Computed values

At the r²SCAN+rVV10 level, triclinic InPSe3S (No. 1) shows a S_vib(50 K) of 36.0 J/(mol K), a S_vib(100 K) of 85.8 J/(mol K), a S_vib(200 K) of 160.2 J/(mol K), a S_vib(298 K) of 211.8 J/(mol K), a S_vib(600 K) of 310.8 J/(mol K) and a S_vib(1000 K) of 386.4 J/(mol K).
At the PET-MAD, harmonic, on a structure that the potential relaxed and DFT didn't level, monoclinic MoAu3P2 (No. 6) shows an upper-to-lower edge frequency ratio of the lowest phonon band gap (machine-learning potential, 1 if no gap) of 1.04, a vibrational zero-point energy calculated with a machine learning force field of 33.6 meV per atom and a harmonic lattice entropy at 298 K from ML force field phonons of 219.6 J/(mol K).
According to r²SCAN, tetragonal La2RhCuAs2O2 (No. 115) has a S_vib(50 K) of 34.4 J/(mol K), a S_vib(100 K) of 95.2 J/(mol K), a S_vib(200 K) of 194.4 J/(mol K), a S_vib(298 K) of 264.0 J/(mol K), a S_vib(600 K) of 396.8 J/(mol K) and a S_vib(1000 K) of 497.6 J/(mol K).
At the r²SCAN level, Pt5Si (C2/m) shows an E above hull of 123 meV per atom, an atomisation energy per atom of 5.79 eV per atom, a DOS at the Fermi level of 0.68 per eV per atom, a γ_band of 9.66 mJ/(mol K²), a volumetric mass density of 18.3 g/cm3 and a ΔHf (incl. SOC) of -0.252 eV per atom.
According to PBEsol+DMFT, CaAlNi4 (F-43m) (on the lattice of CaMgNi4) has an electronic heat capacity coefficient of 16.614 mJ/(mol K²).
At the r²SCAN+rVV10 level, monoclinic C2H3O7PU (No. 14) shows a constant-volume heat capacity (Cv, 50 K) of 41 J/(mol K), a constant-volume heat capacity (Cv, 100 K) of 90 J/(mol K), a constant-volume heat capacity (Cv, 200 K) of 148 J/(mol K), a constant-volume heat capacity (Cv, 298 K) of 188 J/(mol K), a constant-volume heat capacity (Cv, 600 K) of 262 J/(mol K) and a constant-volume heat capacity (Cv, 1000 K) of 302 J/(mol K).
As measured, NbB2 (P6/mmm) has a Sommerfeld coefficient of 2.331 mJ/(mol K²). At the PBEsol+DMFT level, AlB2-type NbB2 (P6/mmm) shows an electronic heat capacity coefficient of 2.607 mJ/(mol K²).
At the PBEsol+DMFT level, trigonal NbSi5C6 (No. 156) shows an electronic heat capacity coefficient of 14.32 mJ/(mol K²).
At the r²SCAN, harmonic level, Ra2Zr6N9 (P-31m) shows a first phonon band gap edge ratio from r2SCAN (upper/lower, 1 when there is no gap) of 1, a zero-point energy EZP from r2SCAN phonons of 59.8 meV per atom and a phonon entropy at 298 K calculated with r2SCAN of 369 J/(mol K).
In experiments on CeAl3 (P63/mmc), the Sommerfeld coefficient is 1600 mJ/(mol K²) (hexagonal, low temperature) and the density is 4.297 g/cm³ (X-ray density). At the r²SCAN level, alpha-cerium trialuminide (CeAl3) shows an E above hull of 0.0 meV per atom, an atomisation energy per atom of 4.14 eV per atom, a DOS at the Fermi level of 0.80 per eV per atom, a γ_band of 7.52 mJ/(mol K²) and a volumetric mass density of 4.33 g/cm3.
At the r²SCAN level, hexagonal CaInGa4 (No. 191) shows an E above hull of 116 meV per atom, an atomisation energy per atom of 2.88 eV per atom, a DOS at the Fermi level of 0.33 per eV per atom, a γ_band of 4.74 mJ/(mol K²) and a volumetric mass density of 5.84 g/cm3.
According to r²SCAN+rVV10, Ba2MgSb2 (Ibam) has a S_vib(50 K) of 44.0 J/(mol K), a S_vib(100 K) of 102.0 J/(mol K), a S_vib(200 K) of 177.5 J/(mol K), a S_vib(298 K) of 225.0 J/(mol K), a S_vib(600 K) of 311.0 J/(mol K) and a S_vib(1000 K) of 374.5 J/(mol K).